Simulation summary

Calculations on SrAg₂Sb₂ (I4/mmm, No. 139) with r2SCAN+rVV10 yield an Ag 4d electron count per atom (filled states) of 9.9, a silver 4d band centre (filled states only, Fermi level at zero) of -5.28 eV, a Sb 5s electron count per atom (filled states) of 1.8, an antimony 5s band centre (filled states only, Fermi level at zero) of -9.86 eV, a Sb 5p electron count per atom (filled states) of 4.1 and an antimony 5p band centre (filled states only, Fermi level at zero) of -3.24 eV.